At the r2SCAN+rVV10 level, MgPTe3 in R-3 shows a bulk modulus divided by modulus of rigidity of 1.49, a vl of 3.09 km s⁻¹, a S-wave velocity VS of 1.84 km s⁻¹, a Debye sound velocity vD of 2.04 km s⁻¹, a ΘD of 195 K and a minimum lattice thermal conductivity κ_min of 0.39 W/(m·K).

At the r²SCAN level, ScTaFe2 in Fm-3m (remark: metallic, and in good metals electrons carry most of the heat) shows a bulk modulus divided by modulus of rigidity of 1.41, a vl of 4.82 km s⁻¹, a S-wave velocity VS of 2.91 km s⁻¹, a Debye sound velocity vD of 3.22 km s⁻¹, a ΘD of 394 K and a minimum lattice thermal conductivity κ_min of 1.0 W/(m·K).

At the r²SCAN level, Ca2AuZn4Ge3 in P-4m2 (remark: metallic, and in good metals electrons carry most of the heat) shows a bulk modulus divided by modulus of rigidity of 2.23, a vl of 4.22 km s⁻¹, a S-wave velocity VS of 2.24 km s⁻¹, a Debye sound velocity vD of 2.50 km s⁻¹, a ΘD of 279 K and a minimum lattice thermal conductivity κ_min of 0.68 W/(m·K).

According to r²SCAN, TaNbC in Pnma (remark: metallic, and in good metals electrons carry most of the heat) has a bulk modulus divided by modulus of rigidity of 1.81, a vl of 6.25 km s⁻¹, a S-wave velocity VS of 3.53 km s⁻¹, a Debye sound velocity vD of 3.92 km s⁻¹, a ΘD of 485 K and a minimum lattice thermal conductivity κ_min of 1.3 W/(m·K).

According to r2SCAN+rVV10, Ba2Ca2BiSbN in I4mm (remark: metallic, and in good metals electrons carry most of the heat) has a bulk modulus divided by modulus of rigidity of 1.88, a vl of 3.64 km s⁻¹, a S-wave velocity VS of 2.03 km s⁻¹, a Debye sound velocity vD of 2.26 km s⁻¹, a ΘD of 214 K and a minimum lattice thermal conductivity κ_min of 0.43 W/(m·K).

At the r2SCAN+U level, NaV3(PO4)3 in Ima2 shows a bulk modulus divided by modulus of rigidity of 1.66, a vl of 7.40 km s⁻¹, a S-wave velocity VS of 4.28 km s⁻¹, a Debye sound velocity vD of 4.75 km s⁻¹, a ΘD of 620 K and a minimum lattice thermal conductivity κ_min of 1.7 W/(m·K).

At the r²SCAN level, Ca13Y6F43 in R3 shows a bulk modulus divided by modulus of rigidity of 2.25, a vl of 6.08 km s⁻¹, a S-wave velocity VS of 3.22 km s⁻¹, a Debye sound velocity vD of 3.59 km s⁻¹, a ΘD of 458 K and a minimum lattice thermal conductivity κ_min of 1.3 W/(m·K).

At the r²SCAN level, MnCo2Ni8 in C2/m (remark: metallic, and in good metals electrons carry most of the heat) shows a bulk modulus divided by modulus of rigidity of 2.05, a vl of 6.16 km s⁻¹, a S-wave velocity VS of 3.35 km s⁻¹, a Debye sound velocity vD of 3.74 km s⁻¹, a ΘD of 503 K and a minimum lattice thermal conductivity κ_min of 1.5 W/(m·K).

According to r²SCAN, BiB2O4(OH) in P3_1 has a bulk modulus divided by modulus of rigidity of 1.95, a vl of 5.30 km s⁻¹, a S-wave velocity VS of 2.93 km s⁻¹, a Debye sound velocity vD of 3.26 km s⁻¹, a ΘD of 457 K and a minimum lattice thermal conductivity κ_min of 1.4 W/(m·K).

According to r²SCAN, alpha-PuSi2 (remark: metallic, and in good metals electrons carry most of the heat) has a bulk modulus divided by modulus of rigidity of 1.62, a vl of 4.49 km s⁻¹, a S-wave velocity VS of 2.61 km s⁻¹, a Debye sound velocity vD of 2.90 km s⁻¹, a ΘD of 324 K and a minimum lattice thermal conductivity κ_min of 0.76 W/(m·K).

At the r2SCAN+U level, Ba2InMoO6 in I4/mmm shows a bulk modulus divided by modulus of rigidity of 1.89, a vl of 6.21 km s⁻¹, a S-wave velocity VS of 3.46 km s⁻¹, a Debye sound velocity vD of 3.85 km s⁻¹, a ΘD of 474 K and a minimum lattice thermal conductivity κ_min of 1.2 W/(m·K).

At the r²SCAN level, Ti3Ta2Co2 in C2/m (remark: metallic, and in good metals electrons carry most of the heat) shows a bulk modulus divided by modulus of rigidity of 3.40, a vl of 4.86 km s⁻¹, a S-wave velocity VS of 2.23 km s⁻¹, a Debye sound velocity vD of 2.52 km s⁻¹, a ΘD of 302 K and a minimum lattice thermal conductivity κ_min of 0.84 W/(m·K).

According to r²SCAN, Y2Sc2Sn2O in I4/mmm (remark: metallic, and in good metals electrons carry most of the heat) has a bulk modulus divided by modulus of rigidity of 1.82, a vl of 5.17 km s⁻¹, a S-wave velocity VS of 2.91 km s⁻¹, a Debye sound velocity vD of 3.24 km s⁻¹, a ΘD of 343 K and a minimum lattice thermal conductivity κ_min of 0.78 W/(m·K).

At the r2SCAN+rVV10 level, Ba2CaSb2 in P2_1/c shows a bulk modulus divided by modulus of rigidity of 2.42, a vl of 3.14 km s⁻¹, a S-wave velocity VS of 1.62 km s⁻¹, a Debye sound velocity vD of 1.82 km s⁻¹, a ΘD of 156 K and a minimum lattice thermal conductivity κ_min of 0.30 W/(m·K).

According to r²SCAN, Fe3Al5 in P4/mmm (remark: metallic, and in good metals electrons carry most of the heat) has a bulk modulus divided by modulus of rigidity of 1.18, a vl of 7.27 km s⁻¹, a S-wave velocity VS of 4.58 km s⁻¹, a Debye sound velocity vD of 5.04 km s⁻¹, a ΘD of 647 K and a minimum lattice thermal conductivity κ_min of 1.7 W/(m·K).

At the r²SCAN level, TiPdCuGa in F-43m (remark: metallic, and in good metals electrons carry most of the heat) shows a bulk modulus divided by modulus of rigidity of 5.22, a vl of 4.92 km s⁻¹, a S-wave velocity VS of 1.92 km s⁻¹, a Debye sound velocity vD of 2.18 km s⁻¹, a ΘD of 268 K and a minimum lattice thermal conductivity κ_min of 0.83 W/(m·K).